Simulation summary

Calculations on Co3Al2Si [P4/mmm] with DFT-PBEsol yield a volume of the conventional unit cell (Z = 1) of 65.86 Å³ and a volume per atom of 10.98 Å³.

Calculations on AgGeSb [P2_13] with DFT-PBEsol yield a volume of the conventional unit cell (Z = 4) of 266.6 Å³.

Calculations on Gd6CrSi2S14 [P1] with DFT (r2SCAN) yield a volume of the conventional unit cell of 487.1 Å³ and a number of atoms in the cell of 23.

With DFT (r2SCAN), we obtain for SrRh4Si3 [P4/mmm] a volume of the conventional unit cell (Z = 1) of 132.9 Å³.